DFT results

GGA-PBE run on Na2SiB3 (space group R-3m) finished: total magnetic moment = 0.00 μB/formula unit